r²SCAN+rVV10 predicts that chromium antimonide (10-10) on top of beryllium oxide (10-10) (remark: this method failed a lab check: work of separation) has a work of separation of 0.40 J/m².

r²SCAN+rVV10 predicts that calcium(111) on top of CaIn2P2(0001) (remark: this method failed a lab check: work of separation) has a work of separation of 2.44 J/m².

r²SCAN+rVV10 gives I4/mmm TiAl3(001) on C2/m CuAl(001) a work of separation of 3.04 J/m², a shortest distance across of 2.35 Å and a contact potential of -0.112 eV.

r²SCAN+rVV10 gives lead selenide (111) on top of zinc silicate (21-31) a work of separation of 0.91 J/m², a shortest distance across of 2.28 Å and an interface dipole of -0.90 eV.

r²SCAN+rVV10 predicts that triclinic HZO(101) [baddeleyite (-101)] on top of CaNb2O4(011) has a work of separation of 2.81 J/m², a shortest distance across of 1.97 Å and an interface dipole of -0.110 eV.

r²SCAN+rVV10 predicts that hafnium nitride (100) on top of lithium hydroxide (001) (remark: this method failed a lab check: work of separation) has a work of separation of 0.57 J/m².

r²SCAN+rVV10 predicts that bismuth ferrite (11-20) on top of strontium stannate (001) has a work of separation of 2.88 J/m², a shortest distance across of 1.90 Å and an interface dipole of -0.36 eV.

r²SCAN+rVV10 gives magnesium diboride (10-10) on top of indium nitride (0001)A (remark: this method failed a lab check: work of separation) a work of separation of 2.82 J/m².